Compound & Symmetry & Method & Result \\
\hline
PmTmCl3 & C2/m & r2SCAN+rVV10 shifted to the HSE06 gap & n_∞ 2.73; electronic dielectric constant 7.44; index of refraction at 589 nm 2.58; birefringence Δn at long wavelengths 0.378; birefringence at 589 nm 1.741; threshold energy for direct absorption of 1 per micrometer 1.32 eV \\
KCrW2O8 & P-3m1 & r2SCAN+U shifted to the HSE06 gap & n_∞ 1.84; electronic dielectric constant 3.38; index of refraction at 589 nm 1.87; birefringence Δn at long wavelengths 0.015; birefringence at 589 nm 0.011; Abbe coefficient 34 \\
KNaAgCl3 & P2_1/m & r2SCAN+rVV10 shifted to the HSE06 gap & n_∞ 1.69; electronic dielectric constant 2.86; index of refraction at 589 nm 1.72; birefringence Δn at long wavelengths 0.021; birefringence at 589 nm 0.023; Abbe coefficient 35 \\
Tl2Pb3US6 & C2/m & r2SCAN+rVV10 shifted to the HSE06 gap & n_∞ 2.86; electronic dielectric constant 8.16; index of refraction at 589 nm 3.13; birefringence Δn at long wavelengths 0.033; birefringence at 589 nm 0.040; threshold energy for direct absorption of 1 per micrometer 2.44 eV \\